First-principles data

Calculations on CdI2-type VTe2 with r²SCAN+rVV10 yield a near-Fermi-level density of states (DOS, window half-width ≈ 0.2 eV) of 0.743 states/eV per atom, an average band velocity magnitude at EF of 2.447 10⁵ m/s, a spin polarization around the Fermi energy of 73.65 % and a largest local magnetic moment (spin contribution) of 1.614 μ_B.
With r2SCAN, we obtain for C/S site exchange in Nb2CS MAX phase (charge: 0) a formation energy of a close antisite pair of 2.65 eV.
Experimentally, InP (F-43m) has an electronic permittivity of 9.3 (zincblende, 77 K). With PBEsol, we obtain for zincblende InP (space group #216) a high-frequency dielectric constant ε∞ of 11.6.
With r²SCAN+rVV10 with HSE06 band edges, we obtain for a Cu monovacancy in CuHg2AlTe4 (space group #31) (in the growth environment that most promotes this defect) a formation energy E_f of the defect with charge 0 for a Fermi level at the top of the valence band of 0.41 eV and a formation energy E_f of the defect with charge -1 for a Fermi level at the top of the valence band of 0.45 eV.